DFT results

MgSiO3 in Pbcn / LDA / volume of the unit cell 419.2 Å³ / number of formula units Z 8
B2 IrSc in Pm-3m, no. 221 / r²SCAN+D4 / unit-cell volume (Z = 1) 32.78 Å³